Task: estimate the r²SCAN+rVV10 result for SrBi2O6 (No. 162).
Answer: shear modulus 39 GPa and Young's modulus 101 GPa

Q: What does DFT (LDA) give for Ag2TeBr6 (No. 148)?
A: The elastic constant C33 is 28.59 GPa, the elastic constant C44 is 9.84 GPa and the Poisson's ratio (Hill average) is 0.326.

Task: estimate the DFT-r2SCAN result for Zr2TiMg3 (No. 123).
Answer: density 4.027 g/cm³, mean distance to the nearest neighbour 2.978 Å, lattice constant a 3.457 Å, lattice constant c 10.46 Å and mean distance from the Mg site to its first shell of neighbours 3.150 Å

Q: What does r²SCAN with HSE06 band edges give for Sb3Pt/amorphous alumina (remark: a learned potential made the glass; doubtful)?
A: The hole barrier is 3.672 eV.

Q: What does BEEF-vdW give for N-niobium(V) oxide ((001) plane strained biaxially by -3.6%, remaining dimensions unchanged)?
A: The calculated smallest direct gap is 2.439 eV.
As measured, unstrained Nb2O5 (orthorhombic, Pbam) has a band gap of 3.5 eV.

Q: What does DFT-r2SCAN give for ScHfAu6 (No. 12)?
A: The nearest neighbours (Au–Au) is 2.89 Å, the nearest neighbours (Hf–Au) is 2.89 Å and the nearest neighbours (Sc–Au) is 2.90 Å.

Task: estimate the r²SCAN+rVV10 result for CsBa2YI8 (No. 10).
Answer: field gradient Vzz (Cs) 5.24 ×10²¹ V/m², field gradient's asymmetry (Cs) 0.61, quadrupole coupling size (Cs) 0.435 MHz, highest NQR line (Cs) 0.090 MHz, field gradient Vzz (Ba) 5.52 ×10²¹ V/m² and field gradient's asymmetry (Ba) 0.31

Q: What does MACE-MPA-0 (machine-learned potential) give for cadmium hafnate (No. 148) (at the lattice parameters of CaHfO3)?
A: The elastic constant C44 is 22.41 GPa, the Poisson's ratio (Hill average) is 0.366, the longitudinal speed of sound in a polycrystal is 4.610 km/s, the transverse speed of sound in a polycrystal is 2.118 km/s and the elastic Debye temperature is 296.3 K.